Computed values

Q: What does DFT (r2SCAN) give for Bi<sub>2</sub>GeO<sub>5</sub> (space group Cmc2<sub>1</sub>, #36)?
A: The thermal expansion coefficient along the a axis at 300 K is 7.6 ppm/°C, the linear thermal expansion coefficient α<sub>b</sub> at 300 K is 11.6 ppm/°C and the c-axis CTE at 300 K is 11.4 ppm/°C.

Task: estimate the DFT (r2SCAN) result for Mn<sub>5</sub>B<sub>3</sub> (space group I4/mcm, #140).
Answer: thermal expansion coefficient along the a axis at 300 K 9.3 ppm/°C, linear thermal expansion coefficient α<sub>b</sub> at 300 K 9.3 ppm/°C and c-axis CTE at 300 K 11.6 ppm/°C

Task: estimate the DFT (r2SCAN) result for Be<sub>2</sub>SnGeAs<sub>4</sub> (space group I-4, #82).
Answer: thermal expansion coefficient along the a axis at 300 K 6.0 ppm/°C, linear thermal expansion coefficient α<sub>b</sub> at 300 K 6.0 ppm/°C and c-axis CTE at 300 K 7.1 ppm/°C

Q: What does DFT (r2SCAN) give for chalcopyrite magnesium silicon arsenide?
A: The thermal expansion coefficient along the a axis at 300 K is 8.9 ppm/°C, the linear thermal expansion coefficient α<sub>b</sub> at 300 K is 8.9 ppm/°C and the c-axis CTE at 300 K is -2.8 ppm/°C.

Q: What does DFT (r2SCAN) give for Ba<sub>4</sub>Sn<sub>3</sub>O<sub>10</sub> (space group I4/mmm, #139)?
A: The thermal expansion coefficient along the a axis at 300 K is 8.7 ppm/°C, the linear thermal expansion coefficient α<sub>b</sub> at 300 K is 8.7 ppm/°C and the c-axis CTE at 300 K is 10.8 ppm/°C.

Q: What does DFT (r2SCAN) give for langasite-type Ca<sub>3</sub>Al<sub>3</sub>NbSi<sub>2</sub>O<sub>14</sub>?
A: The thermal expansion coefficient along the a axis at 300 K is 8.9 ppm/°C, the linear thermal expansion coefficient α<sub>b</sub> at 300 K is 8.9 ppm/°C and the c-axis CTE at 300 K is 6.1 ppm/°C.

Q: What does DFT (r2SCAN) give for GaNbO4 (space group C2/m)?
A: The thermal expansion coefficient along the a axis at 300 K is 7.1 ppm/°C, the linear thermal expansion coefficient α<sub>b</sub> at 300 K is -1.3 ppm/°C and the c-axis CTE at 300 K is 6.5 ppm/°C.